{"formula": "quartz (silicon dioxide)", "sg": "P3221, no. 154", "xc": "r²SCAN", "unit cell volume [Å³]": 113.8, "number of atoms in the cell": 9}
{"formula": "ordered Cd0.2Hg0.8Te", "sg": "R3m, no. 160", "xc": "PBEsol", "cell volume V (hexagonal axes) [Å³]": 1033, "number of atoms in the cell": 30}
{"formula": "La5ScIn2N2", "sg": "I4/mmm, no. 139", "xc": "PET-OMat-S (machine-learned potential)", "unit cell volume (Z = 2) [Å³]": 511.3}
{"formula": "boron nitride", "sg": "F-43m, no. 216", "xc": "LDA", "unit cell volume [Å³]": 45.84, "number of atoms in the cell": 8, "volume per atom [Å³]": 5.729}
{"formula": "ThRuSb", "sg": "P-62m, no. 189", "xc": "r²SCAN", "unit cell volume [Å³]": 201.8, "number of atoms in the cell": 9}
{"formula": "Ca3ThN3", "sg": "Pm-3m, no. 221", "xc": "r²SCAN+rVV10", "cell volume V [Å³]": 127.0, "number of atoms in the cell": 7, "volume per atom [Å³]": 18.15}
{"formula": "PdBeP", "sg": "P-62m, no. 189", "xc": "r²SCAN", "cell volume [Å³]": 117.1, "number of formula units Z": 3}
{"formula": "ScAlIn2O6", "sg": "R3", "xc": "PBEsol", "conventional cell volume (hexagonal axes, Z = 3) [Å³]": 339.1}
{"formula": "K2NiSb2", "sg": "Cmcm", "xc": "r²SCAN", "conventional cell volume (Z = 4) [Å³]": 625.4}
{"formula": "HgBe3Te4", "sg": "Pmn21", "xc": "r²SCAN+rVV10", "cell volume [Å³]": 399.4, "number of formula units Z": 2, "volume per atom [Å³]": 24.96}
{"formula": "PtPdSi", "sg": "Pm, no. 6", "xc": "RPBE", "unit cell volume [Å³]": 134.3, "number of formula units Z": 3}
{"formula": "RbCsSe", "sg": "P4/nmm, no. 129", "xc": "PBEsol", "unit cell volume [Å³]": 247.4, "number of formula units Z": 2}
{"formula": "Na2SnSi3O9", "sg": "P63/m, no. 176", "xc": "HSE06", "conventional cell volume (30 atoms) [Å³]": 381.0}
{"formula": "BiAlTeO6", "sg": "P-31c, no. 163", "xc": "r²SCAN+rVV10", "volume of the unit cell [Å³]": 222.1, "number of formula units Z": 2, "volume per atom [Å³]": 12.34}
{"formula": "V6ReTc", "sg": "I4/mmm", "xc": "r²SCAN", "cell volume V [Å³]": 214.6, "number of formula units Z": 2}
{"formula": "Cu2AsCl", "sg": "P3m1, no. 156", "xc": "PBEsol", "unit cell volume (Z = 1) [Å³]": 71.00, "volume per atom [Å³]": 17.75}
{"formula": "BaNi", "sg": "P63/mmc, no. 194", "xc": "r²SCAN", "unit-cell volume [Å³]": 108.4, "number of atoms in the cell": 4}
{"formula": "nickel", "sg": "Fm-3m, no. 225", "xc": "PBEsol", "volume of the unit cell [Å³]": 41.64, "number of atoms in the cell": 4, "volume per atom [Å³]": 10.41}
{"formula": "Li2MgZnSb2", "sg": "I-42d, no. 122", "xc": "optB86b-vdW", "cell volume [Å³]": 548.9, "number of formula units Z": 4}
{"formula": "In4PAs3", "sg": "C2/m, no. 12", "xc": "PBEsol", "unit-cell volume [Å³]": 352.0, "number of formula units Z": 2}
{"formula": "Mg4Ta2S9", "sg": "P-3c1, no. 165", "xc": "MACE-MPA-0 (machine-learned potential)", "conventional cell volume [Å³]": 610.6, "number of atoms in the cell": 30}
{"formula": "Cs2TaOBr5", "sg": "I4mm, no. 107", "xc": "PBEsol", "cell volume V (Z = 2) [Å³]": 598.6}
{"formula": "Sr2Ca3Pd2", "sg": "C2/m, no. 12", "xc": "r²SCAN", "volume of the conventional unit cell [Å³]": 458.4, "number of formula units Z": 2}
{"formula": "Sn5GeSi3C3", "sg": "Cm, no. 8", "xc": "HSE06", "unit-cell volume [Å³]": 488.2, "number of atoms in the cell": 24}